First-principles data

Formula	Space group	Functional	Remark	Result
Ga2IrLa5	Pbam	r²SCAN	-	conventional cell volume (16 atoms) 477.2 Å³
Sr3GaPO3	P63/mmc	r²SCAN	-	conventional cell volume (16 atoms) 353.5 Å³
TaCr2Ga	P4/mmm	GGA-PBEsol	-	conventional cell volume (4 atoms) 54.75 Å³; volume per atom 13.69 Å³
EuAu5	P6/mmm	MACE-MPA-0 (machine-learned potential)	-	conventional cell volume (6 atoms) 130.6 Å³
Ni3Sr2O5	Cmmm	GGA-PBEsol	doubtful	conventional cell volume (Z = 2) 252.2 Å³
Nowotny–Juza lithium zinc nitride	-	PET-OMat-S (machine-learned potential)	-	conventional cell volume 119.5 Å³; number of formula units Z 4; volume per atom 9.958 Å³
chalcopyrite cadmium tin arsenide	-	r²SCAN	-	conventional cell volume 453.9 Å³; number of atoms in the cell 16
A15 GaMo3	-	r²SCAN	-	conventional cell volume 121.1 Å³; number of atoms in the cell 8
(C2Cl6)(Cl2)2(NH3)2	P-3m1	r2SCAN+D4	-	conventional cell volume 441.8 Å³; number of atoms in the cell 20; volume per atom 22.09 Å³
SmLiS2	R-3m	GGA-PBEsol	-	conventional cell volume (hexagonal axes) 247.4 Å³; number of formula units Z 3
CrSrNaH6	F-43m	r²SCAN	-	conventional cell volume (36 atoms) 420.8 Å³; volume per atom 11.69 Å³
SnSi3S4Se4	P1	GGA-PBEsol	-	conventional cell volume 300.8 Å³; number of formula units Z 1